## MgVBr$_{4}$ in P2/m
r2SCAN+U+rVV10 shifted to the HSE06 gap results
n(0): 1.88
high-frequency relative permittivity: 3.55
index of refraction n for 589 nm light: 1.92
static electronic birefringence: 0.044
birefringence (λ = 589 nm): 0.050
Abbe number V$_{d}$: 37